Q: What does r2SCAN give for RhScSb2 (space group P-3m1)?
A: The distance to the convex hull is 65 meV/atom, the cohesive energy is 4.44 eV/atom, the DOS at the Fermi level is 0.40 per eV per atom, the unrenormalised electronic heat capacity coefficient is 3.72 mJ/(mol K²), the volumetric mass density is 7.32 g/cm³ and the formation energy with SOC is -0.795 eV/atom.

Q: What does r2SCAN give for AuNiSb2 (space group P-3m1)?
A: The distance to the convex hull is 12 meV/atom, the cohesive energy is 3.43 eV/atom, the DOS at the Fermi level is 0.40 per eV per atom, the unrenormalised electronic heat capacity coefficient is 3.80 mJ/(mol K²), the volumetric mass density is 10.18 g/cm³ and the formation energy with SOC is -0.135 eV/atom.